Formula; Symmetry; System; Theory; Remark; Substitution energy E_sub [eV]
rock-salt SnSe; Fm-3m; Pb substituting for Sn, 1 in 16; PBEsol; -; -0.12
YIrAl4Si2; P4/mmm, tetragonal; Pd_Ir, 1 in 4; HSE06; doubtful: it includes the strain energy of another functional's geometry; 1.03
MgPd3Au3; P63/m; Ag substituting for Pd, 1 in 12; PBEsol; -; 0.25
TaMn4Rh; F-43m; Ni substituting for Rh, 1 in 4; r²SCAN; -; 0.77
perovskite YTiO3; -; Cl_O (5-fold site), 1 in 24; r²SCAN+D3(BJ)-ATM; doubtful: it includes the strain energy of another functional's geometry; 4.85
GeSb2Te4; R3m; Ti substituting for Sb (site 1 of 2), 1 in 8; SOGGA11; doubtful: it includes the strain energy of another functional's geometry; -1.28
SrCuNiP2; I-4m2; Zn substituting for Ni, 1 in 5; r²SCAN; -; 0.78